Computed values

| Formula | Symmetry | Theory | Remark | Result |
|---|---|---|---|---|
| LuNi4Sn | F-43m | r²SCAN | - | volume of the unit cell 332.4 Å³; number of formula units Z 4; volume per atom 13.85 Å³ |
| NiSi | C2/m | GGA-PBEsol | - | volume of the unit cell 99.02 Å³; number of formula units Z 4 |
| cadmium metaborate | I4/m | GGA-PBEsol | - | volume of the unit cell 143.5 Å³; number of atoms in the cell 14 |
| Al3AsGaP3 | Pmm2 | LDA | - | volume of the unit cell 165.1 Å³; number of atoms in the cell 8 |
| Al3Ti4 | P6/mmm | r²SCAN | - | volume of the unit cell 113.2 Å³; number of formula units Z 1; volume per atom 16.17 Å³ |
| Hf6SiSn | Pm-3 | GGA-PBEsol | - | volume of the unit cell 159.7 Å³; number of formula units Z 1 |
| K4Pt3 | R-3m | r²SCAN+rVV10 | - | volume of the unit cell (hexagonal axes, Z = 3) 659.8 Å³ |
| CoCrPPt4 | P4/mmm | r²SCAN | doubtful | volume of the unit cell (Z = 1) 102.3 Å³ |
| GeMgN5Sc3 | Pm | r²SCAN | - | volume of the unit cell (Z = 8) 924.0 Å³; volume per atom 11.55 Å³ |
| germanium diselenide | P-3m1 | rVV10 | - | volume of the unit cell (Z = 1) 70.71 Å³ |
| CoMn | P-6m2 | PET-MAD-S 1.6 (machine-learned potential) | - | volume of the unit cell 20.34 Å³; number of formula units Z 1 |
| FrLiHgTeSe | C2221 | r²SCAN+SOC | - | volume of the unit cell 647.9 Å³; number of formula units Z 4 |